DFT results

[r²SCAN] CoP2 [P21/c, No. 14]: total magnetic moment per formula unit = 0.00 μB
[r²SCAN] Cl3CsCu [C2/c, No. 15]: net magnetic moment = 0.00 μB per formula unit
[r²SCAN+U] Cd2VO3(PO4) [Cm]: net magnetic moment = 0.00 μB/formula unit
[GGA-PBEsol] AlSc [Pm-3m, No. 221]: net moment = 0.1 μB/formula unit